Calculated properties

Calculations on Ca₂Al₂Se₅ in P3̄m1 with r²SCAN+rVV10 yield a ratio of bulk modulus to shear modulus of 1.88, a longitudinal sound velocity of 4.10 km/s, a transverse sound velocity of 2.29 km/s, an average sound velocity of 2.55 km/s, a θ_Debye of 257 K and a minimum lattice thermal conductivity of 0.55 W/m·K. Calculations on Ti₃Co₂Au in P4/mmm with DFT (r2SCAN) (remark: metallic, and in good metals electrons carry most of the heat) yield a ratio of bulk modulus to shear modulus of 2.49, a longitudinal sound velocity of 5.22 km/s, a transverse sound velocity of 2.67 km/s, an average sound velocity of 2.99 km/s, a θ_Debye of 365 K and a minimum lattice thermal conductivity of 0.99 W/m·K.